BaInBi2 (C2/c) by r2SCAN+rVV10 → unit cell volume 563.5 Å³, number of formula units Z 4